MgCa5Se6 in P-62m, hexagonal | DFT-r2SCAN | unit cell volume 368.9 Å³ | number of atoms in the cell 12 | volume per atom 30.75 Å³
Ga3InN2As2 in P3m1, trigonal | PET-OMat-S (machine-learned potential) | unit cell volume 146.7 Å³ | number of atoms in the cell 8
AgTiSc in Cmcm, orthorhombic | DFT-r2SCAN | unit cell volume (Z = 4) 227.8 Å³
CoNi2Ga6 in P-3m1 | DFT-PBEsol | unit cell volume (Z = 1) 132.1 Å³
Sc3Zr5Si in Fmm2, orthorhombic | DFT-HSE06 | volume of the conventional unit cell (Z = 4) 792.4 Å³ | volume per atom 22.01 Å³
half-Heusler HfCoSb in F-43m | DFT-r2SCAN | volume of the conventional unit cell 219.1 Å³ | number of atoms in the cell 12
Sr2SbH2 in I4/mmm, tetragonal | DFT-PBEsol | cell volume (Z = 2) 218.3 Å³
Pt2Pd9Mn in P4/mmm, tetragonal | DFT-r2SCAN | conventional cell volume 179.5 Å³ | number of atoms in the cell 12 | volume per atom 14.96 Å³